We ran DFT-PBE on rutile WO2 (P42/mnm) and found that its unit cell volume (6 atoms) is 67.40 Å³.
We ran DFT-PBEsol on Pr (P63/mmc) (remark: doubtful) and found that its unit cell volume (2 atoms) is 45.87 Å³.
When orthorhombic ordered WS$_{1.5}$Se$_{0.5}$ (No. 44) is calculated with r²SCAN+D3(BJ), the unit cell volume (24 atoms) is 447.0 Å³.
When cubic NbO (niobium monoxide) (No. 221) is calculated with PET-OMAD-S (machine-learned potential), the unit cell volume is 73.73 Å³ and the number of formula units Z is 3.
When A15 V3Sn (Pm-3n) is calculated with DFT-r2SCAN, the unit cell volume (Z = 2) is 120.2 Å³ and the volume per atom is 15.02 Å³.
When orthorhombic Sc$_{2}$ZnAl (No. 51) is calculated with BEEF-vdW, the unit cell volume (Z = 2) is 152.7 Å³.
When trigonal InB$_{2}$NAs$_{2}$ (No. 156) is calculated with DFT-PBEsol, the unit cell volume is 166.1 Å³ and the number of atoms in the cell is 12.
When monoclinic Ca$_{3}$V$_{2}$O$_{8}$ (calcium orthovanadate) (No. 14) is calculated with DFT-HSE06, the unit cell volume is 420.2 Å³ and the number of formula units Z is 2.